First-principles data

monoclinic PdNiGeSi (space group Pm, monoclinic) | PBEsol | cell volume V (8 atoms): 111.3 Å³
orthorhombic CaTi2SnO6 (space group Pmn21, orthorhombic) | r2SCAN | unit-cell volume (Z = 2): 238.8 Å³
H (space group P63/mmc) | PET-MAD-S 1.6+D3(BJ) (machine-learned potential) | volume of the unit cell: 52.77 Å³ | number of atoms in the cell: 4 | volume per atom: 13.19 Å³
orthorhombic ScBiO3 (space group Pnma, orthorhombic) | HSE06 | conventional cell volume: 260.1 Å³ | number of atoms in the cell: 20 | volume per atom: 13.01 Å³
YPd2Be3 (space group R-3m) | PBEsol | conventional cell volume (hexagonal axes): 265.7 Å³ | number of atoms in the cell: 18
BaSr3Sc2Ga2O10 (space group P21) | r2SCAN | volume of the conventional unit cell: 520.9 Å³ | number of atoms in the cell: 36
tetragonal Sc2RuCo (space group P4/mmm, tetragonal) | PBEsol | unit cell volume: 60.90 Å³ | number of formula units Z: 1 | volume per atom: 15.23 Å³
AlPb (space group P4/mmm) | PBE | cell volume (2 atoms): 50.44 Å³
rutile VO2 | PET-OMat-S (machine-learned potential) (remark: doubtful: it relaxed to a cell whose proportions differ from the given one's by over 8%) | cell volume V (Z = 2): 61.81 Å³
hexagonal BiNbC2 (space group P63mc, hexagonal) | PBE+D3(BJ) | cell volume (8 atoms): 145.8 Å³
monoclinic Mg2V2O7 (space group C2/m, monoclinic) | HSE06 | cell volume V (22 atoms): 265.1 Å³
tetragonal SrLaInO4 (space group I4mm, tetragonal) | PBE | unit cell volume: 222.8 Å³ | number of atoms in the cell: 14 | volume per atom: 15.91 Å³
Ga2Se3 (space group P6122) | PET-OMat-S (machine-learned potential) | cell volume V (30 atoms): 795.3 Å³ | volume per atom: 26.51 Å³
orthorhombic CsPbI2Br (space group Pnma, orthorhombic) | vdW-DF2 | cell volume V: 982.0 Å³ | number of formula units Z: 4
hexagonal UIrAl (space group P-62m, hexagonal) | r2SCAN | unit cell volume (Z = 3): 170.8 Å³
monoclinic Ag3RhHfO5 (space group Pc, monoclinic) | r2SCAN+rVV10 | cell volume (Z = 8): 1104 Å³
ScAlIn (space group F-43m) | MS-PBEl | cell volume V: 278.4 Å³ | number of atoms in the cell: 12
hexagonal CoNb3S6 (space group P6322, hexagonal) | PBEsol | unit-cell volume (Z = 2): 319.5 Å³
monoclinic BiSb3SeTe5 (space group Cm, monoclinic) | PET-OMat-S+D3(BJ) (machine-learned potential) | volume of the unit cell (Z = 2): 626.7 Å³ | volume per atom: 31.33 Å³
tetragonal GeS2 (space group I-4, tetragonal) | HSE06 | unit-cell volume: 2827 Å³ | number of formula units Z: 18
ZrPCl (space group P3m1) | LDA | unit cell volume: 65.96 Å³ | number of formula units Z: 1
orthorhombic Ta2MoS8 (space group Cmmm, orthorhombic) | PBE | unit cell volume (Z = 2): 563.1 Å³
orthorhombic ordered CdS0.75Se0.25 (space group Pmm2, orthorhombic) | PET-MAD-S 1.6 (machine-learned potential) | volume of the unit cell (8 atoms): 209.4 Å³ | volume per atom: 26.18 Å³
tetragonal AgDyO2 (space group I41/amd, tetragonal) | SevenNet-0 (machine-learned potential) | conventional cell volume (Z = 4): 234.6 Å³
orthorhombic CsCuS2 (space group Cmcm, orthorhombic) | LDA | unit-cell volume (Z = 4): 507.5 Å³
scheelite-type LuVO4 | r2SCAN | cell volume V (Z = 4): 271.4 Å³
cubic Zr3InN (space group Pm-3m, cubic) | PBE | unit cell volume: 92.25 Å³ | number of formula units Z: 1
HgGa2SiAs4 (space group I-42m) | r2SCAN+rVV10 | volume of the conventional unit cell: 369.8 Å³ | number of atoms in the cell: 16
orthorhombic CsNa2BSe3 (space group Pmmn, orthorhombic) | r2SCAN+rVV10 | conventional cell volume: 393.0 Å³ | number of formula units Z: 2
hexagonal ThMn2Al3 (space group P6/mmm, hexagonal) | PBE | volume of the unit cell: 106.0 Å³ | number of atoms in the cell: 6 | volume per atom: 17.67 Å³
cubic MoC (space group F-43m, cubic) | PBEsol | unit cell volume: 100.0 Å³ | number of formula units Z: 4
Na2Ti6O13 (space group C2/m) | r2SCAN+rVV10 | unit cell volume (42 atoms): 507.4 Å³